1. RhNi2Mo in I-4m2, #119: r2SCAN distance to the convex hull 25 meV per atom, cohesion energy 5.20 eV per atom, total DOS at the Fermi energy 0.78 per eV per atom, Sommerfeld constant without mass enhancement 7.36 mJ/(mol K²), crystal density 10.53 g/cm³
2. RhNi8Co2 in C2/m, #12: r2SCAN distance to the convex hull 11 meV per atom, cohesion energy 4.74 eV per atom, total DOS at the Fermi energy 0.94 per eV per atom, Sommerfeld constant without mass enhancement 24.3 mJ/(mol K²), crystal density 9.55 g/cm³
3. GeMoO5 in P-1: PET-MAD, harmonic, at constant volume, on a structure that the potential relaxed and DFT didn't harmonic vibrational heat capacity at T = 298 K using a machine-learning force field (MLFF) 124.6 J/(mol K)
4. Sr2TiNbO6 in I4/m: PBEsol+DMFT electronic specific heat coefficient C_el/T 8.23 mJ/(mol K²)